We ran PET-OMat-S (machine-learned potential) on CuMgTiZn (F-43m, cubic) (under an applied pressure of 15 GPa) (remark: without LO-TO splitting) and found that its highest zone-center phonon is 338 cm⁻¹.